{"compound": "Y3MgPt12", "space_group": "P4/mmm", "method": "r²SCAN", "volume [Å³ per atom]": 16.7}
{"compound": "AlGaIn2N4", "space_group": "No. 111", "system": "neutral Ga monovacancy, 32-atom supercell, referenced to the pure elements", "method": "HSE06", "defect formation energy [eV]": 7.61}
{"compound": "NaRbS", "space_group": "No. 131", "method": "MN15-L", "hole mass (harmonic mean over directions) [m_e]": 2.612}
{"compound": "Mg5Si3", "space_group": "No. 140", "method": "r²SCAN", "mean Bader basin volume (Mg) [Å³]": 7.3, "mean Bader basin volume (Si) [Å³]": 39.3}
{"compound": "Ba2Ag5Zn3", "space_group": "P-4m2", "method": "r²SCAN", "width of hyperbolic range [eV]": 0.00, "mean interband ε2 from 800 to 2500 nm": 42}
{"compound": "NiPtSc2", "space_group": "No. 123", "method": "r²SCAN", "mean Bader basin volume (Sc) [Å³]": 10.5, "mean Bader basin volume (Ni) [Å³]": 20.6, "mean Bader basin volume (Pt) [Å³]": 25.2}
{"compound": "tantalum(IV) sulfide", "space_group": "No. 12", "method": "r2SCAN+rVV10", "width of hyperbolic range [eV]": 0.43, "mean interband ε2 from 800 to 2500 nm": 13}
{"compound": "MoRh", "space_group": "No. 123", "method": "MN12-SX", "density of states within about 0.2 eV of the Fermi level [states/eV per atom]": 0.357, "mean Fermi velocity [10⁵ m/s]": 10.10}
{"compound": "La3NpO7", "space_group": "No. 2", "method": "r²SCAN", "energy above hull [meV/atom]": 0.0, "cohesive energy [eV/atom]": 6.97, "density [g/cm³]": 7.13, "formation energy with spin-orbit coupling [eV/atom]": -3.706}
{"compound": "ordered Hg0.75Zn0.25Se", "space_group": "No. 121", "method": "HSE06", "calculated smallest direct gap [eV]": 0.369, "hole mass (harmonic mean over directions) [m_e]": 0.088}
{"compound": "Mg3Rh2Y2", "space_group": "No. 12", "method": "r²SCAN", "colour CIELAB (L*)": 79, "colour CIELAB (a*)": 1, "colour CIELAB (b*)": 1, "colour CIELAB (C*)": 1}
{"compound": "CoGaLuO4", "space_group": "No. 8", "system": "pressurized to 12 GPa", "method": "r2SCAN+rVV10", "calculated band gap [eV]": 1.26}
{"compound": "As2CeP3", "space_group": "No. 11", "method": "r²SCAN", "mean Bader charge (Ce) [e]": 1.70, "mean Bader charge (As) [e]": -0.41, "mean Bader charge (P) [e]": -0.29}
{"compound": "Ag2Au3", "space_group": "No. 12", "system": "biaxially strained by +2.4% in the (001) plane, cell otherwise fixed", "method": "r²SCAN", "lowest optical phonon at the zone centre (negative if imaginary) [cm⁻¹]": 53.65}
{"compound": "Cd2MgS3", "space_group": "No. 36", "system": "CB electrons", "method": "HSE06 + spin-orbit coupling", "Seebeck coefficient at 300 K (doping 1e+18 per cm³) [μV/K]": -301, "Seebeck coefficient at 300 K (doping 1e+19 per cm³) [μV/K]": -126, "Seebeck coefficient at 300 K (doping 1e+20 per cm³) [μV/K]": -33}
{"compound": "β-magnesium orthosilicate", "method": "r²SCAN", "isochoric specific heat at 298 K [J/(g K)]": 0.818}
{"compound": "BaMoF5", "space_group": "C2/c", "method": "r2SCAN+U", "shear modulus [GPa]": 16.2, "Young's modulus [GPa]": 44.3, "Poisson ratio": 0.37, "density [g/cm³]": 3.98, "hydrostatic bulk modulus [GPa]": 54.5, "universal anisotropy index": 18}
{"compound": "ZnGa2Te2S2", "space_group": "P1", "method": "r2SCAN and r2SCAN+rVV10", "remark": "signs depend on the cell's orientation", "Pockels coefficient (r52) [pm/V]": 3.93, "Pockels coefficient (r63) [pm/V]": 3.92, "Pockels coefficient (r41) [pm/V]": 3.86, "Pockels coefficient (r43) [pm/V]": 1.91, "Pockels coefficient (r32) [pm/V]": 1.51, "Pockels coefficient (r22) [pm/V]": 1.35}
{"compound": "Hf3Al5", "space_group": "Pmmm", "method": "SevenNet-l3i5 (machine-learned potential)", "bulk modulus [GPa]": 109}
{"compound": "CaIrGa4", "space_group": "Pmma", "method": "r²SCAN", "volume [Å³ per atom]": 18.3}
{"compound": "Au3BiKNa2Sb", "space_group": "No. 160", "method": "SOGGA", "lowest optical phonon at the zone centre (negative if imaginary) [cm⁻¹]": 41.70}
{"compound": "Mg4PdSn2", "space_group": "No. 65", "method": "r²SCAN", "calculated band gap with spin-orbit coupling [eV]": 0.00}
{"compound": "Ni2GaSi3", "space_group": "C2221", "system": "(131) surface, no spin", "method": "r²SCAN", "surface energy [J/m²]": 1.51}
{"compound": "β-Ga2O3 (010)–RhO2 interface", "method": "r²SCAN", "interface energy [J/m²]": 1.30}
{"compound": "AlCeRh", "space_group": "No. 62", "method": "r²SCAN", "states at the Fermi level [per eV per atom]": 1.11}
{"compound": "Ir4Ge3", "space_group": "Cmcm", "method": "r²SCAN", "volume [Å³ per atom]": 15.9}
{"compound": "Eu4Ge4O11", "space_group": "Cmm2", "method": "r²SCAN", "resistivity times mean free path along worst axis [×10⁻¹⁶ Ω m²]": 105, "spin polarisation of current [%]": -45}
{"compound": "CaPdCuGe2", "space_group": "I-4m2", "method": "r²SCAN", "bulk modulus [GPa]": 92}
{"compound": "InPd7Sn2", "space_group": "No. 139", "method": "r²SCAN", "volume [Å³ per atom]": 17.9}
{"compound": "Al3BGaP5", "space_group": "No. 160", "method": "r²SCAN", "volume [Å³ per atom]": 18.8}
{"compound": "O6PbSSr", "space_group": "No. 149", "method": "r²SCAN", "energy of formation [eV per atom]": -1.44}
{"compound": "BeMgS4Zn2", "space_group": "No. 156", "method": "r²SCAN", "lowest optical phonon at the zone centre (negative if imaginary) [cm⁻¹]": 59.00, "mean electronic relative permittivity": 4.831, "long-wavelength refractive index (mean over directions)": 2.198, "birefringence (extraordinary less ordinary index)": 0.014}